Computed values

Within rMGGAC, Au incorporated on the Mg sublattice in LaMgNO (Pmc2<sub>1</sub>, no. 26) (site fraction 1/8) (remark: doubtful) is found to have a net spin moment of the cell of 0.331 μB and a largest spin moment on one atom of 0.115 μB.